{"compound": "La6AuZn5", "space_group": "Immm", "method": "r2SCAN", "energy above hull [meV/atom]": 12, "cohesive energy [eV/atom]": 3.28, "states at Fermi level [per eV per atom]": 0.96, "unenhanced Sommerfeld coefficient [mJ/(mol K²)]": 27.0, "density [g/cm³]": 7.07, "formation energy with spin-orbit coupling [eV/atom]": -0.416}
{"compound": "Hf₃RhZn₂", "space_group": "P4/mmm, No. 123", "method": "r2SCAN", "energy above hull [meV/atom]": 31, "cohesive energy [eV/atom]": 5.03, "states at Fermi level [per eV per atom]": 0.39, "unenhanced Sommerfeld coefficient [mJ/(mol K²)]": 5.52, "density [g/cm³]": 12.16, "formation energy with spin-orbit coupling [eV/atom]": -0.451}
{"compound": "MoMnP", "space_group": "P6̄2m, No. 189", "method": "r2SCAN", "energy above hull [meV/atom]": 21, "cohesive energy [eV/atom]": 4.57, "states at Fermi level [per eV per atom]": 0.45, "unenhanced Sommerfeld coefficient [mJ/(mol K²)]": 3.15, "density [g/cm³]": 7.88}
{"compound": "Ca2CuSb2", "space_group": "Cmc21", "method": "r2SCAN+rVV10", "energy above hull [meV/atom]": 96, "cohesive energy [eV/atom]": 3.64, "states at Fermi level [per eV per atom]": 0.51, "unenhanced Sommerfeld coefficient [mJ/(mol K²)]": 6.00, "density [g/cm³]": 4.83, "formation energy with spin-orbit coupling [eV/atom]": -0.815}
{"compound": "YMgInGe₂", "space_group": "P3m1, No. 156", "method": "r2SCAN", "energy above hull [meV/atom]": 0.0, "cohesive energy [eV/atom]": 3.75, "states at Fermi level [per eV per atom]": 0.09, "unenhanced Sommerfeld coefficient [mJ/(mol K²)]": 1.10, "density [g/cm³]": 5.31}
{"compound": "Mg₅Rh₆As", "space_group": "Immm, No. 71", "method": "r2SCAN", "energy above hull [meV/atom]": 0.0, "cohesive energy [eV/atom]": 4.26, "states at Fermi level [per eV per atom]": 0.30, "unenhanced Sommerfeld coefficient [mJ/(mol K²)]": 8.4, "density [g/cm³]": 7.79}
{"compound": "YPtGa₃", "space_group": "I4mm, No. 107", "method": "r2SCAN", "energy above hull [meV/atom]": 13, "cohesive energy [eV/atom]": 4.49, "states at Fermi level [per eV per atom]": 0.38, "unenhanced Sommerfeld coefficient [mJ/(mol K²)]": 4.45, "density [g/cm³]": 8.73, "formation energy with spin-orbit coupling [eV/atom]": -0.820}
{"compound": "AgPd4O8", "space_group": "C2/m", "method": "r2SCAN", "energy above hull [meV/atom]": 94, "cohesive energy [eV/atom]": 3.62, "states at Fermi level [per eV per atom]": 0.33, "unenhanced Sommerfeld coefficient [mJ/(mol K²)]": 10.1, "density [g/cm³]": 6.07}
{"compound": "Sr₂MgAg₂", "space_group": "C2/m, No. 12", "method": "r2SCAN", "energy above hull [meV/atom]": 14, "cohesive energy [eV/atom]": 2.45, "states at Fermi level [per eV per atom]": 0.52, "unenhanced Sommerfeld coefficient [mJ/(mol K²)]": 6.10, "density [g/cm³]": 4.62}
{"compound": "YMg14Co", "space_group": "Pm", "method": "r2SCAN", "energy above hull [meV/atom]": 79, "cohesive energy [eV/atom]": 2.00, "states at Fermi level [per eV per atom]": 0.41, "unenhanced Sommerfeld coefficient [mJ/(mol K²)]": 15.7, "density [g/cm³]": 2.26}
{"compound": "Zr₁₀AuBi₆", "space_group": "P3̄1m, No. 162", "method": "r2SCAN", "energy above hull [meV/atom]": 20, "cohesive energy [eV/atom]": 4.83, "states at Fermi level [per eV per atom]": 0.67, "unenhanced Sommerfeld coefficient [mJ/(mol K²)]": 26.9, "density [g/cm³]": 9.91, "formation energy with spin-orbit coupling [eV/atom]": -0.449}
{"compound": "YAgGa₆", "space_group": "P4/mmm, No. 123", "method": "r2SCAN", "energy above hull [meV/atom]": 56, "cohesive energy [eV/atom]": 3.25, "states at Fermi level [per eV per atom]": 0.17, "unenhanced Sommerfeld coefficient [mJ/(mol K²)]": 3.20, "density [g/cm³]": 6.68}